Calculated properties

Sr8Cr3RuO16 (space group I422), 99Ru Mössbauer spectrum | r2SCAN | Ru isomer shift δ (vs. Ru metal) 0.01 mm/s | e²qQ for Ru 0.22 mm/s | EFG tensor eigenvalue Vzz for Ru 2.79 ×10²¹ V/m² | EFG asymmetry parameter η at the Ru site 0.01
Ru2NbSi (space group P4/mmm), 99Ru Mössbauer spectrum | r2SCAN | Ru isomer shift δ (vs. Ru metal) -0.23 mm/s | e²qQ for Ru -0.07 mm/s | EFG tensor eigenvalue Vzz for Ru -0.92 ×10²¹ V/m² | EFG asymmetry parameter η at the Ru site 0.00
F1 P1 Ru1 Sr1 (space group P4/nmm, No. 129), Mössbauer hyperfine parameters of 99Ru | r2SCAN | Ru isomer shift δ (vs. Ru metal) -0.37 mm/s | e²qQ for Ru 0.40 mm/s | EFG tensor eigenvalue Vzz for Ru 5.17 ×10²¹ V/m² | EFG asymmetry parameter η at the Ru site 0.00
Ge2 Rh1 Ru1 Sr1 (space group I-4m2, No. 119), Mössbauer hyperfine parameters of 99Ru | r2SCAN | Ru isomer shift δ (vs. Ru metal) -0.50 mm/s | e²qQ for Ru 0.14 mm/s | EFG tensor eigenvalue Vzz for Ru 1.76 ×10²¹ V/m² | EFG asymmetry parameter η at the Ru site 0.00
Rh1 Ru3 Y2 (space group R-3m, No. 166), Mössbauer hyperfine parameters of 99Ru | r2SCAN | Ru isomer shift δ (vs. Ru metal) 0.17 mm/s | e²qQ for Ru 0.27 mm/s | EFG tensor eigenvalue Vzz for Ru 3.49 ×10²¹ V/m² | EFG asymmetry parameter η at the Ru site 0.59
Ru1 Ta1 Ti1 W1 (space group P4mm, No. 99), Mössbauer hyperfine parameters of 99Ru | r2SCAN | Ru isomer shift δ (vs. Ru metal) -0.02 mm/s | e²qQ for Ru -0.39 mm/s | EFG tensor eigenvalue Vzz for Ru -5.06 ×10²¹ V/m² | EFG asymmetry parameter η at the Ru site 0.00